Simulation summary

Cs2Zn3AcF12 (space group R-3m) | r2SCAN | nearest neighbours (Zn–F): 1.96 Å | nearest neighbours (Ac–F): 2.50 Å | nearest neighbours (Cs–F): 2.87 Å
PdSnSe3 (space group C2/m) | r2SCAN + SOC (remark: The undoped crystal's own electrons and holes change the coefficient by 10 μV/K or more up to 10¹⁹ per cm³ at 900 K, and the second set's often at heavier doping and lower temperature too. Those values hang on the gap, and on giving electrons and holes the same relaxation time. r2SCAN usually makes a gap too narrow) | undoped Seebeck coefficient with scattering by density of states (600 K): -510 μV/K | undoped Seebeck coefficient with scattering by density of states (900 K): -334 μV/K
Ca2CuRuO6 (space group P2_1/c) | r2SCAN | energy above hull: 31 meV/atom | cohesive energy: 5.07 eV/atom | density: 5.11 g/cm³
V2WSi6 (space group C222) | r2SCAN | formation energy: -0.40 eV/atom